Formula	Symmetry	Theory	Volume [Å³ per atom]
BaThV2O8	I-4m2	DFT-r2SCAN	16